First-principles data

KCaAu2P2 [P-3m1] by DFT (r2SCAN) -> unit-cell volume (6 atoms) 138.6 Å³
Ni2Cu2Sn3 [Amm2, no. 38] by DFT-PBEsol -> unit cell volume 231.6 Å³, number of formula units Z 2, volume per atom 16.54 Å³